We ran r2SCAN on Y3Se4 [Cmmm] and found that its modulus of rigidity is 38 GPa and its tensile modulus is 94 GPa.

We ran r2SCAN on Sc2Nb2N5H [C2] and found that its modulus of rigidity is 144 GPa and its tensile modulus is 351 GPa.

When MoRh2Al8 [Immm] is calculated with r2SCAN, the modulus of rigidity is 93.0 GPa, the tensile modulus is 231 GPa, the Poisson's ratio ν is 0.24, the theoretical density is 5.20 g/cm3, the bulk modulus is 147 GPa and the Ranganathan–Ostoja-Starzewski anisotropy index is 0.29.

When Sc$_{2}$CoAgSn$_{2}$ [P3m1] is calculated with r2SCAN+rVV10, the modulus of rigidity is 45 GPa and the tensile modulus is 115 GPa.